Calculated properties

* Sc2Fe3Sn (space group P-3m1): r2SCAN max. atomic moment 3.03 μB, magnetisation μ_0M 0.80 T, absolute value of the spin polarization at E_F 45 %, energy of the lowest non-ferromagnetic order relative to the ferromagnetic state 34 meV per magnetic atom
* GeMoO4 (space group P-1): r2SCAN max. atomic moment 0.32 μB, magnetisation μ_0M 0.00 T, energy of the lowest non-ferromagnetic order relative to the ferromagnetic state -5 meV per magnetic atom
* ScCr2Co (space group P4/nmm): r2SCAN max. atomic moment 2.67 μB, magnetisation μ_0M 0.00 T, absolute value of the spin polarization at E_F 0.00 %
* Li2Mn2Si4O11 (space group P-1): r²SCAN+U (remark: the magnetic order is undecided) max. atomic moment 4.22 μB, magnetisation μ_0M 0.00 T, energy of the lowest non-ferromagnetic order relative to the ferromagnetic state -1 meV per magnetic atom
* Ni2MoO6 (space group P1): r²SCAN+U max. atomic moment 1.70 μB, magnetisation μ_0M 0.00 T, energy of the lowest non-ferromagnetic order relative to the ferromagnetic state -24 meV per magnetic atom
* MoTcBr7 (space group P-1): r²SCAN+rVV10 max. atomic moment 2.08 μB, magnetisation μ_0M 0.00 T, energy of the lowest non-ferromagnetic order relative to the ferromagnetic state -25 meV per magnetic atom
* CuFeGa4O8 (space group P-1): r²SCAN+U max. atomic moment 3.94 μB, magnetisation μ_0M 0.00 T, energy of the lowest non-ferromagnetic order relative to the ferromagnetic state -148 meV per magnetic atom
* RhZn3As3 (space group P21/m): r²SCAN+rVV10 (remark: the magnetic order is undecided) max. atomic moment 0.40 μB, magnetisation μ_0M 0.00 T, absolute value of the spin polarization at E_F 0.00 %, energy of the lowest non-ferromagnetic order relative to the ferromagnetic state 0.0 meV per magnetic atom